Simulation summary

Calculations on Sr2MnAs2 (space group Ibam) with r²SCAN+rVV10 yield a mean on site force constant (Sr) of 68 N/m, a mean on site force constant (Mn) of 111 N/m and a mean on site force constant (As) of 95 N/m.
Calculations on TaMn2B4 (space group Immm) with r²SCAN yield a mean on site force constant (Ta) of 396 N/m, a mean on site force constant (Mn) of 228 N/m and a mean on site force constant (B) of 250 N/m.
Calculations on palladium metaarsenate (PdAs2O6) (space group P-31m) with r²SCAN yield a mean on site force constant (Pd) of 172 N/m, a mean on site force constant (As) of 572 N/m and a mean on site force constant (O) of 282 N/m.
Calculations on Cu6TaNbS8 (space group P-4m2) with r²SCAN yield a mean on site force constant (Cu) of 75 N/m, a mean on site force constant (Ta) of 451 N/m, a mean on site force constant (Nb) of 429 N/m and a mean on site force constant (S) of 160 N/m.
With r²SCAN+rVV10, we obtain for Zn3BeTe4 (space group I-42m) a mean on site force constant (Zn) of 91 N/m, a mean on site force constant (Be) of 95 N/m and a mean on site force constant (Te) of 132 N/m.
With r²SCAN+rVV10, we obtain for Ca2In2S5 (space group P-3m1) a mean on site force constant (Ca) of 101 N/m, a mean on site force constant (In) of 156 N/m and a mean on site force constant (S) of 114 N/m.
Calculations on Y3ScS6 (space group P21/m) with r²SCAN yield a mean on site force constant (Y) of 131 N/m, a mean on site force constant (Sc) of 125 N/m and a mean on site force constant (S) of 112 N/m.
Calculations on La2MgRuO6 (space group R-3) with r²SCAN yield a mean on site force constant (La) of 156 N/m, a mean on site force constant (Mg) of 192 N/m, a mean on site force constant (Ru) of 543 N/m and a mean on site force constant (O) of 167 N/m.
Calculations on CuScSe2 (space group C2/m) with r²SCAN yield a mean on site force constant (Cu) of 61 N/m, a mean on site force constant (Sc) of 105 N/m and a mean on site force constant (Se) of 120 N/m.
Calculations on dihafnium sulfide (Hf2S) (space group P63/mmc) with r²SCAN yield a mean on site force constant (Hf) of 181 N/m and a mean on site force constant (S) of 163 N/m.
With r²SCAN, we obtain for ZnMo2O7 (space group P21) a mean on site force constant (Zn) of 153 N/m, a mean on site force constant (Mo) of 936 N/m and a mean on site force constant (O) of 273 N/m.
Calculations on Mg3SeS2 (space group Immm) with r²SCAN yield a mean on site force constant (Mg) of 72 N/m, a mean on site force constant (Se) of 109 N/m and a mean on site force constant (S) of 99 N/m.
Calculations on RbLaS2 (space group R-3m) with r²SCAN+rVV10 yield a mean on site force constant (Rb) of 35 N/m, a mean on site force constant (La) of 126 N/m and a mean on site force constant (S) of 77 N/m.
With r²SCAN, we obtain for Li2BaCaP2 (space group P-3m1) a mean on site force constant (Li) of 50 N/m, a mean on site force constant (Ba) of 62 N/m, a mean on site force constant (Ca) of 79 N/m and a mean on site force constant (P) of 80 N/m.
Calculations on Al2GeS (space group I-42d) with r²SCAN yield a mean on site force constant (Al) of 144 N/m, a mean on site force constant (Ge) of 189 N/m and a mean on site force constant (S) of 124 N/m.
Calculations on BaSr3S4 (space group Cmmm) with r²SCAN+rVV10 yield a mean on site force constant (Ba) of 93 N/m, a mean on site force constant (Sr) of 79 N/m and a mean on site force constant (S) of 76 N/m.
With r²SCAN, we obtain for antiperovskite Ti3InC (space group Pm-3m) a mean on site force constant (Ti) of 180 N/m, a mean on site force constant (In) of 132 N/m and a mean on site force constant (C) of 240 N/m.
Calculations on BaY2Ge3O10 (space group P21/m) with r²SCAN yield a mean on site force constant (Ba) of 90 N/m, a mean on site force constant (Y) of 243 N/m, a mean on site force constant (Ge) of 588 N/m and a mean on site force constant (O) of 245 N/m.
Calculations on CsHoSiS4 (space group P212121) with r²SCAN+rVV10 yield a mean on site force constant (Cs) of 29 N/m, a mean on site force constant (Ho) of 128 N/m, a mean on site force constant (Si) of 326 N/m and a mean on site force constant (S) of 145 N/m.
Calculations on Nd3FeO6 (space group Cmc21) with r²SCAN+U yield a mean on site force constant (Nd) of 221 N/m, a mean on site force constant (Fe) of 331 N/m and a mean on site force constant (O) of 163 N/m.
With r²SCAN, we obtain for Ca3BCNCl2 (space group Pnma) a mean on site force constant (Ca) of 104 N/m, a mean on site force constant (B) of 487 N/m, a mean on site force constant (C) of 290 N/m, a mean on site force constant (N) of 330 N/m and a mean on site force constant (Cl) of 58 N/m.
With r²SCAN, we obtain for BaNdGaO4 (space group P212121) a mean on site force constant (Ba) of 109 N/m, a mean on site force constant (Nd) of 204 N/m, a mean on site force constant (Ga) of 372 N/m and a mean on site force constant (O) of 168 N/m.
With r²SCAN+rVV10, we obtain for Fr2S2 (space group Immm) a mean on site force constant (Fr) of 31 N/m and a mean on site force constant (S) of 97 N/m.
With r²SCAN, we obtain for GaNbO4 (space group P2/c) a mean on site force constant (Ga) of 239 N/m, a mean on site force constant (Nb) of 490 N/m and a mean on site force constant (O) of 233 N/m.